First-principles data

Within r²SCAN, orthorhombic NbVB2 (space group #38) is found to have a ΔHf of -0.8 eV per atom.
Within r2SCAN+U, triclinic MgV2O2F6 (space group #1) is found to have a volume of 14 Å3/atom.
Within r2SCAN+rVV10, Si77N13H10 glass (at.%, 2.228 g/cc) (remark: a learned potential made the glass) is found to have an E of 108.987 GPa, an average CN of 3.821, a mean nearest-neighbour bond distance of 2.227 Å, a ΔEf of -0.005 eV per atom and a pressure P of -1.502 GPa.
Within HSE06+SOC, valence-band holes in rhombohedral Sr2Ca(AsO4)2 (space group #166) is found to have a thermopower at room temperature for a doping level of 1e+18 cm⁻³ of 716 μV K⁻¹, a thermopower at room temperature for a doping level of 1e+19 cm⁻³ of 518 μV K⁻¹, a thermopower at room temperature for a doping level of 1e+20 cm⁻³ of 323 μV K⁻¹ and a thermopower at room temperature for a doping level of 1e+21 cm⁻³ of 147 μV K⁻¹.